Simulation summary

BeMnSi2O6 in C2/c | r2SCAN+U shifted to the HSE06 gap | long-wavelength refractive index 1.65 | electronic part of the relative permittivity (εel) 2.73 | real part of the complex refractive index at 589 nm 1.67 | optical birefringence (λ → ∞) 0.024 | refractive-index anisotropy at 589 nm 0.024 | Abbe number Vd 70